Hf$_{2}$Ti$_{2}$Mn$_{6}$BeSi [P-3m1, trigonal]
functional: r²SCAN
unit-cell volume: 175.2 Å³
number of formula units Z: 1

KMnNiF$_{6}$ [Imma, orthorhombic]
functional: PBE+U
unit-cell volume (36 atoms): 557.6 Å³
volume per atom: 15.49 Å³

KPtSc$_{2}$Te$_{6}$ [R-3m, rhombohedral]
functional: rev-vdW-DF2
conventional cell volume (hexagonal axes, 30 atoms): 864.0 Å³
volume per atom: 28.80 Å³

InW$_{6}$O$_{6}$ [P-31m, trigonal]
functional: r²SCAN
volume of the conventional unit cell: 195.0 Å³
number of atoms in the cell: 13
volume per atom: 15.00 Å³

AuPbBi [F-43m, cubic]
functional: MACE-MPA-0 (machine-learned potential)
conventional cell volume: 354.7 Å³
number of atoms in the cell: 12
volume per atom: 29.56 Å³

tetragonal InGaAl2Sb4 [P-4m2]
functional: GGA-PBE
volume of the unit cell: 253.0 Å³
number of formula units Z: 1

PbZnS$_{2}$ [Cm, monoclinic]
functional: GGA-PBEsol
cell volume V (Z = 2): 192.5 Å³

C12H6Se6 [C2/c]
functional: rVV10
cell volume: 1469 Å³
number of formula units Z: 4

HfZrO$_{4}$ [I4$_{1}$/a, tetragonal]
functional: GGA-PBE
conventional cell volume: 273.5 Å³
number of atoms in the cell: 24

Ba$_{2}$ZrGeO$_{6}$ [P4/mmm, tetragonal]
functional: SevenNet-0 (machine-learned potential)
cell volume V: 139.1 Å³
number of formula units Z: 1

rock-salt YSb [Fm-3m, cubic]
functional: HSE06+D3
unit cell volume (Z = 4): 225.2 Å³
volume per atom: 28.15 Å³

cubic perovskite CsHgF$_{3}$
functional: GGA-PBEsol
conventional cell volume (5 atoms): 96.03 Å³